compound	symmetry	functional	result
FePd3	Pmmn	r2SCAN	volume of the unit cell (Z = 2) 115.0 Å³
Ti2Sn3S2Se8	P3m1	r2SCAN+D3(BJ)	volume of the unit cell 360.5 Å³; number of atoms in the cell 15; volume per atom 24.03 Å³
Ru2Al3	I4/mmm	r2SCAN-L	volume of the unit cell (10 atoms) 135.8 Å³
Zr2Pd2Ag2InAl	P-4m2	r2SCAN	volume of the unit cell (8 atoms) 142.7 Å³
rhombohedral Al4C3	R-3m	r2SCAN	volume of the unit cell (hexagonal axes) 240.7 Å³; number of atoms in the cell 21; volume per atom 11.46 Å³
A15 Mo3Pt	Pm-3n	r2SCAN	volume of the unit cell 123.8 Å³; number of atoms in the cell 8
Ba4Mo2S5O3	C2/m	r2SCAN	volume of the unit cell (Z = 2) 591.0 Å³; volume per atom 21.11 Å³
Sc2AlN3	C2/m	PET-MAD-S 1.6+D3(BJ) (machine-learned potential)	volume of the unit cell 245.4 Å³; number of atoms in the cell 24
Mg3Sb	I4/mmm	r2SCAN	volume of the unit cell (16 atoms) 362.7 Å³; volume per atom 22.67 Å³
LiAg2	Fd-3m	HSE03	volume of the unit cell 476.8 Å³; number of atoms in the cell 24; volume per atom 19.87 Å³
Na2MnGe2Se6	I4/mcm	r2SCAN	volume of the unit cell (44 atoms) 1180 Å³; volume per atom 26.81 Å³
Rb3VTe4	I-43m	HSE06	volume of the unit cell (16 atoms) 688.1 Å³; volume per atom 43.01 Å³
KP	P212121	r2SCAN+rVV10	volume of the unit cell 435.4 Å³; number of formula units Z 8
TiMo3W2PtAl	Pm	PBEsol	volume of the unit cell (Z = 1) 121.7 Å³
SnS	P4/nmm	PBEsol	volume of the unit cell 94.67 Å³; number of atoms in the cell 4
WVC	I-4m2	PET-OMAD-S (machine-learned potential)	volume of the unit cell (Z = 4) 139.6 Å³
LaCoBi2	P4/nmm	MACE-MPA-0 (machine-learned potential)	volume of the unit cell 210.7 Å³; number of formula units Z 2
AlZr3N4	Pm-3m	r2SCAN+rVV10	volume of the unit cell 91.76 Å³; number of formula units Z 1
V4Ni12Cu3Ga	P21/m	r2SCAN	volume of the unit cell 444.0 Å³; number of atoms in the cell 40
Sb3Te4	R-3m	LDA	volume of the unit cell (hexagonal axes, 21 atoms) 654.0 Å³
SnGeSi14	P-42m	PBEsol	volume of the unit cell 336.3 Å³; number of formula units Z 1; volume per atom 21.02 Å³
CoSi	Pnma	r2SCAN	volume of the unit cell 90.79 Å³; number of atoms in the cell 8
MgRhF6	R-3	r2SCAN	volume of the unit cell (hexagonal axes, 24 atoms) 292.8 Å³
PtB	Cmcm	PET-OMat-S (machine-learned potential)	volume of the unit cell 88.27 Å³; number of atoms in the cell 8; volume per atom 11.03 Å³